G0W0 from r2SCAN predicts that DyWN3 (Pna21) (remark: 4f levels left out) has a theoretical target G0W0 bandgap for the scissors-shifted spectrum of 1.95 eV and a theoretical G0W0 band gap of 1.95 eV.